formula, space group, case, theory, remark, result
rhombohedral Mg₂HgZn₂Te₅, R3m, -, HSEsol, -, calculated energy gap 1.37 eV
tetragonal Zr₂NiOsSb₂, P4̄m2, "(101) surface, spin-unpolarized", r²SCAN, may be polar, surface formation energy 1.73 J/m²
tetragonal ScNbMn₂, P4/mmm, -, PET-OMat-S (machine-learned potential), without LO-TO splitting, highest optical phonon frequency at Γ 234 1/cm
monoclinic GaAlB₂N₄, Pm, -, LDA, -, calculated lowest direct bandgap 4.182 eV
orthorhombic SrPdSn₂, Cmcm, -, r²SCAN, -, DOS at the Fermi level 0.39 per eV per atom
Na2SiO3, Cmc21, -, r²SCAN, -, calculated smallest valence-to-conduction band separation at the same k-point 4.97 eV
LaAu5Ga3, Cmcm, -, r²SCAN, -, lightness (L*) 81; CIE a* 2; CIE b* 3; CIELAB chroma C* 4
orthorhombic Zr₂RhSi, Pmc2₁, -, r²SCAN, -, V/N 18.3 A^3/atom
CsCl-type NdTl, -, -, r²SCAN, -, real part of the dielectric function at 633 nm -5.5; Im(ε) at 633 nm 25
K3Au2Br5, I4/mmm, -, HSE06, -, calculated lowest direct bandgap 2.312 eV
orthorhombic La₃Ag₂Sn, Cmmm, -, r²SCAN, -, "ħω_p (intraband, unscreened) 3.31 eV; lowest of the three principal unscreened plasma energies 3.07 eV; lowest bulk plasmon energy 11.23 eV; −ε_1/ε_2 at 633 nm 0.17; solar-weighted absorptance of an optically thick sample 44 %; VLT (10 nm film) 32 %"
monoclinic Ca₃NiPd, P2₁/m, -, r²SCAN, -, G 16.9 GPa; tensile modulus 44.7 GPa; negative ratio of transverse to axial strain 0.32; mass per unit volume 3.80 g/cm^3; bulk modulus 40.3 GPa; universal elastic anisotropy index 1.7
hexagonal Sm₃AgSiS₇, P6₃, T = 600 K, r²SCAN, -, force from third-order IFCs as % of that from second-order IFCs at classical thermal displacements 24; percent of heat-carrying phonon scattering due to four-phonon processes 12; wave-like tunneling share of κ_L in percent 23
monoclinic Eu₂MgTcO₆, C2/m, -, HSE06, -, calculated energy gap 0.53 eV
film of Fd3̄m ScNi₂(100) on P4₂/mnm RuO₂(110), -, -, r2SCAN+rVV10, -, work of separation W_sep 4.71 J/m²; shortest interatomic distance across the interface 1.84 Å; contact potential difference (CPD) -2.22 eV
monoclinic CuMgCoO₃, Cm, -, r2SCAN+U, -, formation energy from the elements -1.67 eV/atom